Calculated properties

crystal  symmetry  theory  result
orthorhombic LaSbTe  No. 62  r2SCAN+rVV10 shifted to the HSE06 gap  calculated onset energy in excess of the band gap Eg 0.44 eV; direct absorption edge (α = 10 μm⁻¹) 1.28 eV; α at 589 nm (direct transitions only) 28 per μm; ideal solar cell efficiency for a 0.5 μm thick absorber with direct absorption only 8.5 %
orthorhombic MgCaBaAs2  No. 36  r2SCAN+rVV10 shifted to the HSE06 gap  calculated onset energy in excess of the band gap Eg 0.69 eV; direct absorption edge (α = 10 μm⁻¹) 2.42 eV; α at 589 nm (direct transitions only) 1.9 per μm; ideal solar cell efficiency for a 0.5 μm thick absorber with direct absorption only 18.1 %
rhombohedral TcGd6O12  No. 148  r2SCAN shifted to the HSE06 gap  calculated onset energy in excess of the band gap Eg 0.08 eV; direct absorption edge (α = 10 μm⁻¹) 3.09 eV; α at 589 nm (direct transitions only) 0.00 per μm; ideal solar cell efficiency for a 0.5 μm thick absorber with direct absorption only 14.8 %
C22H14N4O4  P-1  r2SCAN+rVV10 shifted to the HSE06 gap  calculated onset energy in excess of the band gap Eg 0.01 eV; direct absorption edge (α = 10 μm⁻¹) 2.01 eV; ideal solar cell efficiency for a 0.5 μm thick absorber with direct absorption only 23.0 %